1. As2S3O12 in P21/c, No. 14: r2SCAN+rVV10 and r2SCAN mean polar LO phonon energy 52 meV
2. Ti3Pt2NiGe3 (11-20) in P3m1, No. 156, 4.1 Å film: DFT-LDA CBM depth below vacuum 4.2 eV
3. Tl2ZnV3F12 in C2/m, No. 12: r2SCAN+U per-atom electron population of the occupied V(3d) states 3.1, centre of gravity of the occupied V 3d states with respect to the Fermi energy -2.81 eV, per-atom electron population of the occupied F(2p) states 5.6, centre of gravity of the occupied F 2p states with respect to the Fermi energy -6.42 eV
4. Mg6ZnMnO8 in P4/mmm: r2SCAN+U shear modulus 114 GPa, Young's modulus 278 GPa, Poisson coefficient 0.22, crystal density 4.25 g/cm^3, bulk modulus (K) 167 GPa, universal anisotropy index A^U 0.19
5. Sr6P2NBr3 in C2/m: r2SCAN+rVV10 hole effective mass along [010] 2.7 m0, mh* (3° from a) 2.8 m0, effective mass of holes at 3° to the ab-plane normal 37 m0
6. MgSeO4 in Cmcm, N on O's site, site 8g at 0.25 0.47 0.25: r2SCAN with HSE06 band edges (remark: further charges may be stable) (0/-) defect level above the top of the valence band 2.92 eV, (0/-) defect level below the bottom of the conduction band 2.43 eV
7. CuGePSe in R3m, No. 160: DFT (r2SCAN) heat of formation -0.2 eV/atom
8. KGaTe2 in C2/c, No. 15: r2SCAN+rVV10 hull distance 15 meV per atom, cohesive energy per atom 3.06 eV/atom, crystal density 4.31 g/cm^3, spin-orbit-corrected formation energy per atom -0.818 eV/atom
9. CsLiMgS2 in I-4m2, No. 119: r2SCAN+rVV10 electron effective mass mn* (density of states) 0.46 m0, effective conduction band density of states (300 K) 7.9e+18 cm⁻³, energy separation between the two lowest conduction bands 0.65 eV, hole eff. mass 2.1 m0, mdh* 4.9 m0, hole effective density of states (Nv) at 300 K 2.7e+20 cm⁻³
10. Li3Y2MnS6 in P-1: DFT (r2SCAN) electron effective mass mn* (density of states) 1.6 m0, effective conduction band density of states (300 K) 5.3e+19 cm⁻³, energy difference from the first conduction band to the next with the same spin 1.96 eV, energy of the opposite-spin conduction band minimum above the CBM 1.21 eV, hole eff. mass 1.4 m0, mdh* 1.9 m0
11. Y3Sb2Se in P-3m1, No. 164: r2SCAN+rVV10 absorption cross section per particle volume (C_abs/V) for a small sphere immersed in water, 400 to 700 nm 12 μm²/μm³, absorption cross section per particle volume (C_abs/V) for a small sphere immersed in water, 700 to 1350 nm 12 μm²/μm³
12. Ca5Bi2 in C2/c, No. 15: r2SCAN+rVV10 hull distance 91 meV per atom, cohesive energy per atom 3.02 eV/atom, crystal density 4.19 g/cm^3, spin-orbit-corrected formation energy per atom -0.695 eV/atom
13. Y3ScIr4 in P4/mmm: DFT (r2SCAN) 450 nm reflectance 31 %, 550 nm reflectance 53 %, 633 nm reflectance 66 %, 650 nm reflectance 67 %
14. B2 ZrRu in Pm-3m, No. 221: DFT (r2SCAN) bulk resistivity at room temperature 6 μΩ-cm
15. Rb2SrZn2Se4 in C2/m, No. 12: r2SCAN + SOC r2SCAN Eg w/ SOC 2.16 eV
16. FeCo2 (103) in P4/mmm, No. 123: DFT (r2SCAN) surface energy 2.6 J m-2